Calculated properties

compound, symmetry, case, theory, remark, result
Cu2 Mg1 S4 Si1, I4̄2m, P_Si, HSE06, further charges may be stable, (−1/+1) thermodynamic transition level above the valence band edge 1.83 eV; (−1/+1) thermodynamic transition level below the conduction band edge 1.15 eV; (−3/−1) thermodynamic transition level above the valence band edge 2.56 eV; (−3/−1) thermodynamic transition level below the conduction band edge 0.41 eV
amorphous Nb₂O₅, -, "Cuᵢ, mean across sites", HSE06, this method failed its lab check; a learned potential made the glass, (+2/+3) thermodynamic transition level above the valence band edge 0.92 eV; (+2/+3) thermodynamic transition level below the conduction band edge 3.39 eV; (+1/+2) thermodynamic transition level above the valence band edge 2.61 eV; (+1/+2) thermodynamic transition level below the conduction band edge 1.70 eV
S4 Y2 Zn1, Pnma, V_Zn, r2SCAN with HSE06 band edges, -, (+3/+4) thermodynamic transition level above the valence band edge 0.11 eV; (+3/+4) thermodynamic transition level below the conduction band edge 3.27 eV; (+2/+3) thermodynamic transition level above the valence band edge 0.14 eV; (+2/+3) thermodynamic transition level below the conduction band edge 3.24 eV; (−1/+2) thermodynamic transition level above the valence band edge 0.75 eV; (−1/+2) thermodynamic transition level below the conduction band edge 2.63 eV
Li3 O6 Sb1 Zn2, C2/m, Sb_Zn, r2SCAN with HSE06 band edges, further charges may be stable, (+1/+3) thermodynamic transition level above the valence band edge 2.89 eV; (+1/+3) thermodynamic transition level below the conduction band edge 1.65 eV